Calculated properties

Cu(111)/1L-WSSe (S side down) by r2SCAN+rVV10 with HSE06 band edges (remark: this method failed a lab check: a barrier's change between two contacts, against spectra) -> φ$_{Bn}$ 0.401 eV, φ$_{Bp}$ 1.529 eV
La$_3$AlO (#221) by r2SCAN+rVV10 -> unscreened Drude plasma energy 3.91 eV, lowest-energy plasmon 8.55 eV, negative of the ratio of the real to the imaginary part of the permittivity at 633 nm 0.56, solar absorptance of an opaque sample 39 %, T$_{vis}$ of a 10 nm film 26 %, ⟨ε$_2$^inter⟩ (800–2500 nm) 29
FeCuSb$_2$Te$_2$ (#26) by r²SCAN (remark: not the ground state) -> Poisson's ratio (Hill) 0.316, polycrystalline longitudinal sound velocity 3.611 km/s, shear sound speed (polycrystalline) 1.873 km/s, Debye temperature (elastic) 203.1 K
Pb3S2Se (I4/mmm) by r²SCAN -> direction-averaged hole mass m$_h$ (harmonic mean) 0.149 m_0
In6Al2O (Fm-3m) by TM -> density of states N(E) averaged over approximately E$_F$ ± 0.2 eV 0.455 states/eV per atom
AgNO3 (R3c), Ho on Ag's site by r2SCAN with HSE06 band edges (remark: further charges may be stable) -> no-phonon line energy for hole trapping by the defect in charge state +1 1.83 eV, lattice relaxation energy for hole capture by the +1 charge state 1.35 eV, mean phonon energy ħω for hole capture at q = +1 63 meV, classical nonradiative hole-trapping barrier (defect charge +1 before capture) 0.04 eV
MgHf2Nb (P4/mmm) by r²SCAN -> unscreened Drude plasma energy 4.45 eV, unscreened plasma energy (minimum over polarisation directions) 3.83 eV, lowest-energy plasmon 16.39 eV, solar absorptance of an opaque sample 43 %, T$_{vis}$ of a 10 nm film 25 %, width of the photon-energy range with hyperbolic dispersion 0.00 eV
WCoRuIr (#47) by r²SCAN -> W 5d contribution to N(E$_F$) in states per eV per W atom 0.21, Co 3d contribution to N(E$_F$) in states per eV per Co atom 0.48, Ru 4d contribution to N(E$_F$) in states per eV per Ru atom 0.62, Ir 5d contribution to N(E$_F$) in states per eV per Ir atom 0.46
Mn5Si (Cmmm), at 2 GPa by PET-OMat-S (machine-learned potential) -> lowest optical phonon frequency at Γ (imaginary shown as negative) 155.6 1/cm
Mg$_4$Rh$_2$PdAg (#166) by r²SCAN -> calculated band gap E$_g$ 0.0 eV
BiSc$_3$(BO$_3$)$_4$ (#155), conduction electrons by r2SCAN+SOC -> thermopower at 900 K for a doping level of 1e+18 cm⁻³ -774 μV K⁻¹, thermopower at 900 K for a doping level of 1e+19 cm⁻³ -576 μV K⁻¹, thermopower at 900 K for a doping level of 1e+20 cm⁻³ -377 μV K⁻¹, thermopower at 900 K for a doping level of 1e+21 cm⁻³ -179 μV K⁻¹
olivine Mn$_2$GeS$_4$, (100) facet, Mn-terminated, with 2 S beneath, from the bulk band edges by r²SCAN -> surface electron affinity (EA) 4.8 eV